[PBEsol+DMFT] Na4AuCoO5 (space group Cmcm), neutral missing oxygen atom (v_O) (3-fold site), simulation box of 44 atoms: largest lasting moment of a d shell in the paramagnet = 3.681 μB, largest instantaneous moment of a d shell = 3.718 μB